DFT results

We ran r²SCAN+SOC on Ba$_{3}$Pd$_{2}$Cu$_{2}$(0 1 0) in C2/m (10.9 Å thick) and found that its work function is 2.51 eV.
We ran r2SCAN on Zr$_{4}$AlC$_{2}$ in Cmcm and found that its plasma frequency ω$_{p}$ is 3.4 eV, its root mean square electron velocity on the Fermi surface is 0.41 ×10⁶ m/s, its total DOS at the Fermi level (both spins) is 0.44 per eV per atom, its λ is 0.36, its transport EPC parameter is 0.41 and its phonon energy at which the cumulative transport electron-phonon coupling reaches half its total is 22 meV.
When VRh$_{3}$/AlGaN$_{2}$(10-10) is calculated with r2SCAN, the interface energy per unit area is 2.04 J/m^2.
We ran r2SCAN on La$_{9}$In$_{2}$Ga in P4/mmm and found that its ρλ along the worst axis is 17.1 ×10⁻¹⁶ Ω m² and its spin polarisation of the current is -3 %.